We ran HSE06 on a Na2UO5B(110) slab (space group Cmcm) (O termination above U, from the bulk band edges) and found that its surface ionization energy is 5.15 eV. We ran r²SCAN+rVV10 on MnSr2S3 (space group Pnma) (remark: without scattering by spins) and found that its lattice thermal conductivity along a at 300 K by the Boltzmann equation in r2SCAN is 2.33 W/(m K), its lattice thermal conductivity along b at 300 K by the Boltzmann equation in r2SCAN is 3.49 W/(m K), its lattice thermal conductivity along c at 300 K by the Boltzmann equation in r2SCAN is 1.68 W/(m K), its mean lattice thermal conductivity with one isotope of each element at 300 K by the Boltzmann equation in r2SCAN is 2.51 W/(m K) and its lattice thermal conductivity in its best direction at 300 K by the Boltzmann equation in r2SCAN is 3.49 W/(m K). When an aluminum dopant on a hafnium site (Al_Hf) in HfBaN2 (space group P4/nmm) is calculated with r²SCAN with HSE06 band edges, the zero phonon line (electron capture at charge 0) is 1.57 eV, the relaxation energy (electron capture at charge 0) is 0.56 eV, the mean phonon energy (electron capture at charge 0) is 45 meV, the lower bound on the Huang Rhys factor (electron capture at charge 0) is 12.4, the classical barrier to nonradiative capture (electron capture at charge 0) is 0.46 eV and the emission peak if radiative (electron capture at charge 0) is 1.02 eV. When InB4N5 (space group I-4) is calculated with PBEsol, the hole mass (harmonic mean over directions) is 0.988 m_e, the shear modulus (Hill average) is 218.2 GPa, the Young's modulus (Hill average) is 528.3 GPa, the elastic constant C11 is 563.8 GPa and the elastic constant C12 is 145.7 GPa. When a fluorine dopant on an oxygen site next to a zirconium dopant on a silicon site (F_O–Zr_Si) in quartz (SiO2) (space group P3221) is calculated with r2SCAN, the transition level above valence band (+1/-1) is 4.39 eV. When an IrErP(101) slab (space group Pnma) is calculated with r2SCAN, the surface energy is 1.24 J/m². When Bi5NiBa2 (space group I4mm) is calculated with r²SCAN+rVV10, the states at the Fermi level is 0.46 per eV per atom. We ran r2SCAN on UCo2Ge2 (space group C2/m) and found that its net moment is 0.00 μB per atom. We ran r2SCAN on BaTa2O3(PO4)2 (space group R-3m) (remark: has imaginary modes; without LO-TO splitting) and found that its top optical phonon is 1196 cm⁻¹. When VNbCs2S5 (space group Cm) (double counting: fixed, bands: r2scan, kelvin: 600) is calculated with r²SCAN+DMFT at 600 K with a fixed double counting, paramagnetic, the paramagnet's gap by DMFT is 0.0 eV, the paramagnet's largest lasting local moment along one axis by DMFT is 1.46 μB and the largest instantaneous local moment along one axis by DMFT is 2.11 μB. When Au2Ba (space group P6/mmm) is calculated with PBEsol, the lowest optical phonon at the zone centre (negative if imaginary) is 48.97 cm⁻¹. When a fluorine dopant on an oxygen site next to a nitrogen dopant on an oxygen site (F_O–N_O) in anatase TiO2 (space group I41/amd) is calculated with HSE06, the net spin moment (charge 0) is 0 μB. When Rb4SiO4 (space group P-1) is calculated with r2SCAN, the calculated least direct gap is 3.31 eV. When HgAgHf4N2 (space group P-3m1) (m/n superlattice, m = 2, n = 2) is calculated with OFR2, the energy of formation is -1.06 eV per atom. We ran r2SCAN on Na3SiS3 (space group P21/c) and found that its electrons per atom (filled shells, Si 3p) is 2.4, its electrons per atom (filled shells, S 3p) is 5.0 and its band centre from the valence band top (filled shells, S 3p) is -2.01 eV. When MgNiSi (space group I4/mmm) is calculated with r2SCAN, the lattice constant a is 3.898 Å and the lattice constant c is 11.81 Å.